First-principles data

* lithium magnesium germanide Li<sub>2</sub>MgGe (Fm-3m, no. 225): PBE unit cell volume 256.6 Å³, number of formula units Z 4
* hcp Al (P6<sub>3</sub>/mmc, no. 194): r2SCAN unit cell volume (2 atoms) 31.93 Å³
* sodium silver vanadium telluride NaAg<sub>3</sub>VTe<sub>4</sub> (P-43m, no. 215): r2SCAN unit cell volume (Z = 1) 284.5 Å³
* PbSnOCl<sub>2</sub> (Pmmn, no. 59): PBEsol unit cell volume (Z = 4) 448.0 Å³, volume per atom 22.40 Å³
* spinel Ge<sub>3</sub>N<sub>4</sub>: BEEF-vdW unit cell volume (56 atoms) 577.4 Å³
* Zr<sub>2</sub>CN (I4<sub>1</sub>/amd, no. 141): r2SCAN unit cell volume (Z = 4) 201.1 Å³
* calcium nickel germanide Ca<sub>5</sub>Ni<sub>17</sub>Ge<sub>8</sub> (Amm2, no. 38): r2SCAN unit cell volume (Z = 2) 889.2 Å³
* yttrium lutetium tantalum oxide YLuTa<sub>2</sub>O<sub>8</sub> (C2, no. 5): PBEsol unit cell volume 285.3 Å³, number of atoms in the cell 24
* manganese nickel arsenide Mn<sub>3</sub>Ni<sub>5</sub>As<sub>4</sub> (Pm, no. 6): r2SCAN unit cell volume (Z = 1) 159.6 Å³
* cubic Ti<sub>3</sub>Sb: SevenNet-0 (machine-learned potential) unit cell volume (8 atoms) 142.5 Å³, volume per atom 17.81 Å³
* Nb2WMo (F-43m): r2SCAN unit cell volume (16 atoms) 266.9 Å³
* cesium lithium indium fluoride Cs<sub>2</sub>LiInF<sub>6</sub> (P-3m1, no. 164): PET-OMAD-S (machine-learned potential) unit cell volume (Z = 1) 182.6 Å³, volume per atom 18.26 Å³
* strontium gold tantalum oxide Sr<sub>12</sub>AuTa<sub>7</sub>O<sub>32</sub> (P1, no. 1): HSE06 unit cell volume (52 atoms) 800.3 Å³
* Mg<sub>8</sub>Ru<sub>3</sub>RhIr<sub>2</sub>Au<sub>2</sub> (Pm, no. 6): PBEsol unit cell volume (Z = 1) 242.3 Å³
* cobalt germanide Co<sub>3</sub>Ge<sub>2</sub> (P-6m2, no. 187): CHGNet 0.3.0 (machine-learned potential) unit cell volume (Z = 1) 64.66 Å³
* barium tetragermanate-type BaSi<sub>4</sub>O<sub>9</sub> (P321, no. 150): r2SCAN unit cell volume 493.1 Å³, number of atoms in the cell 42
* La<sub>3</sub>ZnAlSeS<sub>6</sub> (P6<sub>3</sub>, no. 173): r²SCAN+rVV10 unit cell volume 564.7 Å³, number of atoms in the cell 24
* tin fluoride SnF<sub>3</sub> (Fm-3m, no. 225): WC unit cell volume (32 atoms) 647.7 Å³
* potassium scandium titanium oxide KScTi<sub>2</sub>O<sub>6</sub> (Pmm2, no. 25): PBE unit cell volume (10 atoms) 128.8 Å³
* CSi3 (R3m): Tersoff (force field) unit cell volume (hexagonal axes) 173.5 Å³, number of atoms in the cell 12
* MgSnO2 (P4mm): SevenNet-0+D3(BJ) (machine-learned potential) unit cell volume 64.20 Å³, number of atoms in the cell 4
* intermetallic Zr<sub>3</sub>Pt (Pm-3n, no. 223): PBE unit cell volume 162.3 Å³, number of atoms in the cell 8
* intermetallic MoRe<sub>2</sub>Al (Fm-3m, no. 225): r2SCAN unit cell volume (16 atoms) 234.9 Å³
* TiZrS<sub>2</sub>Se<sub>2</sub> (P3m1, no. 156): optB86b-vdW unit cell volume 132.1 Å³, number of atoms in the cell 6
* InSbSeTe<sub>2</sub> (Cm, no. 8): PET-OMat-S (machine-learned potential) unit cell volume 673.9 Å³, number of atoms in the cell 20
* CuGeI<sub>3</sub> (P6<sub>3</sub>22, no. 182): r²SCAN+rVV10 unit cell volume 305.1 Å³, number of atoms in the cell 10
* ruthenium zinc silicide Ru<sub>3</sub>ZnSi<sub>2</sub> (P4/mmm, no. 123): r2SCAN unit cell volume (6 atoms) 76.44 Å³
* intermetallic Mg<sub>3</sub>Ga<sub>7</sub> (C2/m, no. 12): r2SCAN unit cell volume 359.6 Å³, number of atoms in the cell 20
* SnSi<sub>3</sub>Ge<sub>4</sub> (I-42m, no. 121): PBEsol unit cell volume (16 atoms) 365.2 Å³
* orthorhombic perovskite BiInO<sub>3</sub> (Pna2<sub>1</sub>, no. 33): r2SCAN unit cell volume 283.6 Å³, number of atoms in the cell 20, volume per atom 14.18 Å³
* α-PtO2 (P-3m1): PBE+D3(BJ) unit cell volume 35.54 Å³, number of formula units Z 1
* PbSn2ZnSe3S (Cm): HSE06 unit cell volume (Z = 2) 451.4 Å³